Simulation summary

| formula | symmetry | system | theory | distance from the dopant's acceptor transition level to the nearer of the VBM and CBM [eV] |
|---|---|---|---|---|
| Bi$_2$Si$_2$O$_7$ | C2/m, No. 12 | B$_{Si}$ center | derived from HSE06, and from the study of a defect (r2SCAN, against HSE06's band edges, with one trapped carrier's self-interaction removed) | 0.83 |